NaCsC<sub>2</sub> (Pmmn, No. 59) / rMS-RPBEl / conventional cell volume (8 atoms) 205.9 Å³
Ga<sub>3</sub>NaN<sub>3</sub>H (Cmc2<sub>1</sub>, No. 36) / HSE06 hybrid DFT / unit cell volume (Z = 4) 380.5 Å³ / volume per atom 11.89 Å³
tetragonal K4Li4SeSTe2 (I4mm, No. 107) / PET-OMAD-S (machine-learned potential) / conventional cell volume 616.6 Å³ / number of atoms in the cell 24
Ag<sub>7</sub>Ir (Fm-3m, No. 225) / GGA-PBEsol / conventional cell volume (Z = 4) 518.1 Å³ / volume per atom 16.19 Å³